DFT results

[r2SCAN meta-GGA] MnRu₄Ga₃ (I4/mmm): cell volume V = 213.9 Å³, number of formula units Z = 2
[MACE-MPA-0 (machine-learned potential)] Cs₂RhCl₄IBr (I4mm) (remark: doubtful: it relaxed to a cell whose proportions differ from the given one's by over 8%): cell volume V (18 atoms) = 647.6 Å³, volume per atom = 35.98 Å³
[optB88-vdW] PtCu₂ (P3̄m1): cell volume V = 40.27 Å³, number of formula units Z = 1
[GGA-PBEsol] CaZn₂PI₃ (Pm): volume of the conventional unit cell (7 atoms) = 225.8 Å³, volume per atom = 32.25 Å³